[DFT (LDA)] C14H12N2O4 [No. 2], +1.6% equibiaxial strain in (001): computed bandgap = 2.78 eV
[WC] (10-10) TlBaSb surface [No. 186], 16.7 Å thick film (remark: doubtful: it includes the strain energy of another functional's geometry): surface energy per unit area = 0.68 J m-2
[HSE06+SOC] Ti2Zn3O7 [No. 36], electron transport: Seebeck coefficient α for a doping density of 1e+18/cm³ at 300 K = -676 μV/K, Seebeck coefficient α for a doping density of 1e+19/cm³ at 300 K = -479 μV/K, Seebeck coefficient α for a doping density of 1e+20/cm³ at 300 K = -288 μV/K, Seebeck coefficient α for a doping density of 1e+21/cm³ at 300 K = -140 μV/K
[r2SCAN+rVV10] Bi2Au2Ba [No. 129]: imaginary part of the interband dielectric function at 3 eV = 14, imaginary part of the interband dielectric function at 5 eV = 7.1
[DFT-HSE06] C16H15FO4 [No. 2]: computed bandgap = 3.31 eV
[DFT-r2SCAN] δ-elemental chromium: bulk modulus B0 = 275 GPa [observed: Cr (bcc, Im-3m): bulk modulus = 162 GPa (polycrystal)]
[DFT-r2SCAN] Cr5RbS8 [No. 12], at 300 kelvin: lattice thermal conductivity along the a axis within a single 100 nm grain = 2.3 W/(m·K), intragrain lattice thermal conductivity along b for a grain size of 100 nm = 8.7 W/(m·K), c-axis κph within one 100 nm crystallite = 1.8 W/(m·K)
[DFT-PBEsol] Sc4P3N [No. 221]: V/N = 16.5 A^3/atom
[DFT-r2SCAN] (0001) Fe6MoTi2 surface [No. 156]: surface energy per unit area = 2.59 J m-2
[r2SCAN shifted to the HSE06 gap] IrMgLiO4 [No. 74]: computed optical absorption onset relative to Eg = 0.36 eV, direct absorption onset at α = 10 μm⁻¹ = 2.66 eV, direct contribution to the absorption coefficient at 589 nm = 0.00 per μm, ideal solar conversion efficiency of a 0.5 micron thick PV cell without phonon-assisted absorption = 13.6 %
[DFT (LDA)] CdAuNi2 [No. 123], [100] axis strained uniaxially by +1%: computed bandgap = 0.00 eV
[HSE06+SOC] rocksalt lead polonide, electron transport: Seebeck coefficient α for a doping density of 1e+18/cm³ at 600 K = 53 μV/K, Seebeck coefficient α for a doping density of 1e+19/cm³ at 600 K = 41 μV/K, Seebeck coefficient α for a doping density of 1e+20/cm³ at 600 K = -63 μV/K, Seebeck coefficient α for a doping density of 1e+21/cm³ at 600 K = -52 μV/K
[DFT-r2SCAN] Au4MgBa8 [No. 12]: shear elastic modulus = 7.8 GPa, E = 20.2 GPa, negative ratio of transverse to axial strain = 0.30, volumetric mass density = 5.54 g/cm³, incompressibility K = 16.6 GPa, universal elastic anisotropy (AU) = 0.64
[DFT-r2SCAN] Zr3Co2Si7 [P2/m]: real part ε1 of the complex permittivity for 633 nm light = -1.5, imaginary part of the relative permittivity at 633 nm = 27
[r2SCAN+U] Ti2FeMnO6 [No. 1]: stiffness coefficient c11 = 327 GPa, stiffness coefficient c12 = 162 GPa, stiffness coefficient c13 = 115 GPa, stiffness coefficient c22 = 301 GPa, stiffness coefficient c23 = 110 GPa, stiffness coefficient c33 = 248 GPa
[r2SCAN+rVV10 shifted to the HSE06 gap] Al2MgBa2As4 [No. 12]: computed optical absorption onset relative to Eg = 0.56 eV, direct absorption onset at α = 10 μm⁻¹ = 2.14 eV, direct contribution to the absorption coefficient at 589 nm = 7.2 per μm, ideal solar conversion efficiency of a 0.5 micron thick PV cell without phonon-assisted absorption = 16.0 %
[r2SCAN shifted to the HSE06 gap] weberite InMgNa2F7: long-wavelength index of refraction = 1.40, optical permittivity ε_opt = 1.96, n at 589 nm = 1.41, optical birefringence (λ → ∞) = 0.004, birefringence at 589 nm = 0.004, Vd = 89
[DFT-r2SCAN] Zn2LaPN4 [No. 121]: B/G = 2.08, longitudinal speed of sound = 6.62 km/s, shear-wave speed cs = 3.58 km/s, average acoustic velocity = 4.00 km/s, ΘD = 521 K, κph,min = 1.5 W/(m·K)
[DFT-r2SCAN] trilithium tantalate [No. 13], at 300 kelvin: cutoff frequency for 50% of the phonon heat transport in 100 nm grains = 62 cm-1, cutoff frequency for 90% of the phonon heat transport in 100 nm grains = 209 cm-1
[DFT-HSE06] Zn2Ge [No. 225]: computed bandgap = 0.00 eV
[DFT-PBEsol] Mg2PbSnSeTe3 [No. 6] (remark: doubtful): static εr = 18.0
[DFT-r2SCAN] KOsOF4 [C2/m]: B/G = 1.47, longitudinal speed of sound = 3.81 km/s, shear-wave speed cs = 2.28 km/s, average acoustic velocity = 2.52 km/s, ΘD = 310 K, κph,min = 0.79 W/(m·K)
[DFT-r2SCAN] UHgPb2O8 [No. 47]: bulk modulus B0 = 127 GPa
[DFT-r2SCAN] AgMgCa [No. 62]: stiffness coefficient c44 = 28.0 GPa, stiffness coefficient c55 = 14.9 GPa, stiffness coefficient c66 = 26.7 GPa